Simulation summary

formula  space group  theory  result  measured
tetragonal PdK2Br4  No. 123  r²SCAN+rVV10  density ρ 3.67 g/cm³; decomposition energy ΔE_d (compound minus competing phases) -17 meV atom⁻¹; cohesive energy 3.07 eV per atom  density 3.559 g/cm³
melt-quenched amorphous Si–Y–O–N (28.1 at.% Si, 7.5 at.% Y, 58.7 at.% O and 5.8 at.% N)  -  a learned potential  density ρ 2.915 g/cm³; number of atoms per unit volume 71.029 atoms/nm³; mean cation coordination number 4.461  -
tetragonal Sn2MgBaO6  No. 123  r2SCAN  density ρ 6.17 g/cm³; decomposition energy ΔE_d (compound minus competing phases) 333 meV atom⁻¹; cohesive energy 4.76 eV per atom  -
orthorhombic Mg5Ca  No. 65  r2SCAN  density ρ 1.76 g/cm³  -
melt-quenched amorphous Si–Mg–Sc–O (20.3 at.% Si, 11.5 at.% Mg, 6.5 at.% Sc and 61.8 at.% O)  -  a learned potential  density ρ 2.726 g/cm³; number of atoms per unit volume 77.125 atoms/nm³; mean cation coordination number 4.534  -
tetragonal Pd6FeSb  No. 123  PBEsol  density ρ 11.34 g/cm³; mean nearest-neighbor separation 2.718 Å; cell parameter a 3.917 Å; unit cell dimension c 7.787 Å; mean bond length between the Pd site and its 12 nearest neighbours 2.765 Å  -
monoclinic V3LiO8  No. 11  r2SCAN  density ρ 3.55 g/cm³  -
orthorhombic V2SnO5  No. 59  r²SCAN+U+rVV10  density ρ 5.03 g/cm³; decomposition energy ΔE_d (compound minus competing phases) 144 meV atom⁻¹  -
orthorhombic MoTe  No. 63  r²SCAN+rVV10  density ρ 6.64 g/cm³; decomposition energy ΔE_d (compound minus competing phases) 262 meV atom⁻¹; cohesive energy 4.25 eV per atom; density of states at the Fermi energy 0.51 per eV per atom  -
LaNi2SbAs  P4/nmm  r2SCAN  density ρ 8.05 g/cm³; decomposition energy ΔE_d (compound minus competing phases) -15 meV atom⁻¹; cohesive energy 4.57 eV per atom; density of states at the Fermi energy 0.36 per eV per atom  -
PbCd3Si2O9  P21/c  r2SCAN  density ρ 6.38 g/cm³; decomposition energy ΔE_d (compound minus competing phases) 24 meV atom⁻¹; cohesive energy 4.66 eV per atom  -
GdV2O4  I41/amd  r2SCAN  density ρ 6.71 g/cm³; decomposition energy ΔE_d (compound minus competing phases) 50 meV atom⁻¹; cohesive energy 6.45 eV per atom  -